crystal & space group & theory & E_hull [meV/atom] & crystal binding energy relative to isolated atoms [eV per atom] & density [g/cm³] \\
\hline
Eu(H2PO4)2 & P1 & r²SCAN+rVV10 & 11 & 4.88 & 3.66 \\